We ran r2SCAN with HSE06 band edges on sulfur-site bromine in monoclinic RhSnS (No. 14) (Δμ at the growth limit of lowest defect ΔH$_f$) (remark: further charges may be stable) and found that its formation energy at the VBM for charge state +1 is 1.23 eV and its formation energy at the VBM for charge state 0 is 1.57 eV.

We ran r2SCAN with HSE06 band edges on Mn on Mg's site in Mg3As2 (Ia-3) (in the growth that favours it most) (remark: further charges may be stable) and found that its formation energy at the VBM for charge state -1 is 2.54 eV.

When a nickel interstitial in orthorhombic zirconia (No. 29) (Δμ at the growth limit of lowest defect ΔH$_f$) is calculated with r2SCAN with HSE06 band edges (remark: further charges may be stable), the formation energy at the VBM for charge state +4 is -4.69 eV, the formation energy at the VBM for charge state +3 is -3.86 eV, the formation energy at the VBM for charge state +2 is -2.61 eV, the formation energy at the VBM for charge state +1 is -0.12 eV, the formation energy at the VBM for charge state 0 is 3.68 eV and the formation energy at the VBM for charge state -1 is 8.56 eV.

We ran r2SCAN with HSE06 band edges on interstitial germanium in scheelite zirconium germanate (Δμ at the growth limit of lowest defect ΔH$_f$) (remark: further charges may be stable) and found that its formation energy at the VBM for charge state +4 is -7.84 eV, its formation energy at the VBM for charge state +3 is -3.48 eV, its formation energy at the VBM for charge state +2 is -0.47 eV, its formation energy at the VBM for charge state +1 is 4.16 eV and its formation energy at the VBM for charge state 0 is 7.48 eV.

We ran r2SCAN with HSE06 band edges on a hydrogen interstitial in monoclinic FeSbSe (No. 14) (Δμ at the growth limit of lowest defect ΔH$_f$) and found that its formation energy at the VBM for charge state +1 is 0.63 eV and its formation energy at the VBM for charge state 0 is 1.53 eV.

When lead-site lanthanum in beta-lead(II) oxide (No. 57) (Δμ at the growth limit of lowest defect ΔH$_f$) is calculated with r2SCAN+rVV10 with HSE06 band edges, the formation energy at the VBM for charge state +1 is -0.79 eV, the formation energy at the VBM for charge state 0 is 2.16 eV and the formation energy at the VBM for charge state -1 is 5.41 eV.

When oxygen-site nitrogen in laurionite-type lead hydroxyiodide (chemical potentials set by the host's decomposition products) is calculated with r2SCAN with HSE06 band edges, the formation energy at the VBM for charge state +3 is 2.34 eV, the formation energy at the VBM for charge state +2 is 1.77 eV, the formation energy at the VBM for charge state +1 is 2.46 eV, the formation energy at the VBM for charge state 0 is 3.20 eV and the formation energy at the VBM for charge state -1 is 4.10 eV.

We ran r2SCAN with HSE06 band edges on lithium-site copper in tetragonal lithium cyanamide (No. 139) (Δμ at the growth limit of lowest defect ΔH$_f$) and found that its formation energy at the VBM for charge state +1 is 0.07 eV, its formation energy at the VBM for charge state 0 is 1.93 eV and its formation energy at the VBM for charge state -2 is 12.17 eV.

When barium-site yttrium in orthorhombic Ba$_2$Sn (No. 62) (4c site at fractional coordinates (0.15, 0.25, 0.58), growth optimized for forming this defect) is calculated with r2SCAN with HSE06 band edges (remark: further charges may be stable), the formation energy at the VBM for charge state +1 is -0.13 eV and the formation energy at the VBM for charge state 0 is 0.23 eV.

When gallium-site magnesium in orthorhombic Ga$_3$Al$_2$P$_3$S$_3$ (No. 25) (Wyck. 2h, x/a = 0.5, y/b = 0.17, z/c = 0.49, allowed chemical potentials that minimize the defect's E$_f$) is calculated with r2SCAN with HSE06 band edges, the formation energy at the VBM for charge state 0 is 2.39 eV and the formation energy at the VBM for charge state -1 is 2.53 eV.

When interstitial magnesium in tetragonal Mg$_2$ZnN$_2$ (No. 139) (chemical potentials set by the host's decomposition products) is calculated with r2SCAN with HSE06 band edges (remark: further charges may be stable), the formation energy at the VBM for charge state +2 is 2.26 eV, the formation energy at the VBM for charge state +1 is 3.44 eV and the formation energy at the VBM for charge state 0 is 4.74 eV.

When aluminum-site titanium in rhombohedral aluminum carbide (6c site at fractional coordinates (0, 0, 0.13), growth optimized for forming this defect) is calculated with r2SCAN with HSE06 band edges (remark: further charges may be stable), the formation energy at the VBM for charge state +1 is 0.14 eV and the formation energy at the VBM for charge state 0 is 2.17 eV.

When scandium-site manganese in monoclinic Rb$_2$YScTe$_4$ (No. 10) (Δμ at the growth limit of lowest defect ΔH$_f$) is calculated with r2SCAN+rVV10 with HSE06 band edges, the formation energy at the VBM for charge state -1 is 1.22 eV.

When tellurium-site fluorine in monoclinic Cu$_2$HgGeTe$_2$Se$_2$ (No. 5) (Δμ at the growth limit of lowest defect ΔH$_f$) is calculated with r2SCAN+rVV10 with HSE06 band edges, the formation energy at the VBM for charge state +1 is 1.07 eV, the formation energy at the VBM for charge state 0 is 1.49 eV and the formation energy at the VBM for charge state -1 is 2.28 eV.

We ran r2SCAN with HSE06 band edges on terbium-site holmium in alpha-terbium(III) sulfide (4c site at fractional coordinates (0.01, 0.25, 0.19), growth optimized for forming this defect) and found that its formation energy at the VBM for charge state +2 is 0.60 eV and its formation energy at the VBM for charge state 0 is 0.04 eV.

When interstitial Sc in Sr3Sc2O6 (I4/mmm) (in the growth that favours it most) is calculated with r2SCAN with HSE06 band edges (remark: further charges may be stable), the formation energy at the VBM for charge state +3 is -6.77 eV.

When interstitial germanium in α-cristobalite germanium dioxide (Δμ at the growth limit of lowest defect ΔH$_f$) is calculated with r2SCAN with HSE06 band edges (remark: further charges may be stable), the formation energy at the VBM for charge state +4 is -5.98 eV, the formation energy at the VBM for charge state +3 is -5.27 eV, the formation energy at the VBM for charge state +2 is -4.74 eV and the formation energy at the VBM for charge state 0 is 3.10 eV.

We ran r2SCAN with HSE06 band edges on an aluminum vacancy defect in cubic ordered In$_{0.75}$Al$_{0.25}$P (No. 215) (Δμ at the growth limit of lowest defect ΔH$_f$) (remark: further charges may be stable) and found that its formation energy at the VBM for charge state -3 is 6.65 eV.

When an oxygen vacancy defect in m-lanthanum vanadate (Wyckoff 4e, fractional coordinates (0.39, 0.22, 0.12), defect formation energy minimized over allowed chemical potentials) is calculated with r2SCAN with HSE06 band edges (remark: further charges may be stable), the formation energy at the VBM for charge state +2 is -5.72 eV and the formation energy at the VBM for charge state +1 is -2.38 eV.

When molybdenum on the magnesium site in orthorhombic Mg$_3$MoN$_4$ (No. 31) (Wyckoff site 4b, x = 0.25, y = 0.33, z = 0.5, at equilibrium with the host's decomposition phases) is calculated with r2SCAN with HSE06 band edges, the formation energy at the VBM for charge state +4 is -3.23 eV, the formation energy at the VBM for charge state +3 is -2.42 eV, the formation energy at the VBM for charge state +2 is -0.96 eV, the formation energy at the VBM for charge state +1 is 1.20 eV, the formation energy at the VBM for charge state 0 is 4.19 eV and the formation energy at the VBM for charge state -1 is 8.00 eV.

When an oxygen vacancy defect in triclinic C$_{16}$H$_{12}$N$_2$O$_8$ (No. 2) (2i site at (0.31, 0.17, 0.72), in equilibrium with the host's decomposition products) is calculated with r2SCAN+rVV10 with HSE06 band edges (remark: Its formation energy is below zero at every Fermi level, so either the crystal takes up this defect in bulk, or a competing phase that would limit it isn't listed), the formation energy at the VBM for charge state +1 is -1.15 eV and the formation energy at the VBM for charge state 0 is -0.47 eV.

We ran r2SCAN with HSE06 band edges on scandium-site manganese in trigonal Y$_2$ScN$_3$ (No. 164) (Δμ at the growth limit of lowest defect ΔH$_f$) (remark: further charges may be stable) and found that its formation energy at the VBM for charge state -1 is 2.16 eV.

We ran r2SCAN+rVV10 with HSE06 band edges on magnesium-site aluminum in cubic ordered Mg$_{0.25}$Hg$_{0.75}$Se (No. 215) (Δμ at the growth limit of lowest defect ΔH$_f$) (remark: Its formation energy is below zero at every Fermi level, so either the crystal takes up this defect in bulk, or a competing phase that would limit it isn't listed) and found that its formation energy at the VBM for charge state +1 is -0.96 eV and its formation energy at the VBM for charge state 0 is -0.20 eV.

We ran r2SCAN with HSE06 band edges on Nd on Na's site in Na3Cd2AsO6 (C2/m) (site 4g at 0 0.34 0, in the growth that favours it most) and found that its formation energy at the VBM for charge state +2 is -3.26 eV and its formation energy at the VBM for charge state 0 is 1.82 eV.

When magnesium-site praseodymium in tetragonal magnesium tin nitride (No. 122) (chemical potentials set by the host's decomposition products) is calculated with r2SCAN with HSE06 band edges, the formation energy at the VBM for charge state +1 is -0.52 eV and the formation energy at the VBM for charge state 0 is 1.63 eV.

We ran r2SCAN+rVV10 with HSE06 band edges on O on As's site in InGaAs2 (I-42d) (in the growth that favours it most) (remark: further charges may be stable) and found that its formation energy at the VBM for charge state +1 is 1.54 eV, its formation energy at the VBM for charge state 0 is 2.20 eV, its formation energy at the VBM for charge state -1 is 2.79 eV and its formation energy at the VBM for charge state -2 is 4.60 eV.

When gallium on the strontium site in orthorhombic Sr$_2$GaAlSe$_5$ (No. 36) (4a site (0, 0.12, 0.38), most favorable growth conditions for the defect) is calculated with r2SCAN+rVV10 with HSE06 band edges (remark: further charges may be stable), the formation energy at the VBM for charge state +1 is 0.29 eV, the formation energy at the VBM for charge state 0 is 1.57 eV and the formation energy at the VBM for charge state -1 is 2.49 eV.

When gallium-site nickel in monoclinic AgGaTeSe (No. 9) (Δμ at the growth limit of lowest defect ΔH$_f$) is calculated with r2SCAN+rVV10 with HSE06 band edges, the formation energy at the VBM for charge state 0 is 1.02 eV, the formation energy at the VBM for charge state -1 is 1.50 eV and the formation energy at the VBM for charge state -2 is 3.11 eV.

We ran r2SCAN with HSE06 band edges on a copper vacancy defect in orthorhombic Cu$_2$MoO$_4$ (No. 70) (Δμ at the growth limit of lowest defect ΔH$_f$) (remark: further charges may be stable) and found that its formation energy at the VBM for charge state 0 is 0.69 eV and its formation energy at the VBM for charge state -1 is 1.29 eV.

We ran r2SCAN+rVV10 with HSE06 band edges on iodine-site tellurium in rhombohedral antimony triiodide (No. 148) (chemical potentials set by the host's decomposition products) (remark: further charges may be stable) and found that its formation energy at the VBM for charge state +3 is 0.24 eV, its formation energy at the VBM for charge state +2 is 0.68 eV, its formation energy at the VBM for charge state +1 is 0.72 eV, its formation energy at the VBM for charge state 0 is 0.83 eV and its formation energy at the VBM for charge state -1 is 1.56 eV.

When scandium-site magnesium in orthorhombic Sc$_2$SeS$_2$ (No. 71) (Δμ at the growth limit of lowest defect ΔH$_f$) is calculated with r2SCAN with HSE06 band edges (remark: further charges may be stable), the formation energy at the VBM for charge state +1 is 1.58 eV, the formation energy at the VBM for charge state 0 is 1.38 eV and the formation energy at the VBM for charge state -1 is 1.57 eV.

When Mg on Cu's site in HoCuS2 (Pnma) (in the growth that favours it most) is calculated with r2SCAN with HSE06 band edges, the formation energy at the VBM for charge state +1 is -0.23 eV and the formation energy at the VBM for charge state 0 is 2.36 eV.